{"compound": "Rb3CeSb2Te6", "space_group": "C2/m", "method": "r2SCAN+rVV10", "energy separation between the spin-up and spin-down valence band maxima [eV]": 0.70, "opposite-spin conduction band edge above the CBM [eV]": 0.07}
{"compound": "Ba2CuSn2F14", "space_group": "C2/c", "method": "r2SCAN+U", "energy separation between the spin-up and spin-down valence band maxima [eV]": 0.01, "opposite-spin conduction band edge above the CBM [eV]": 1.32}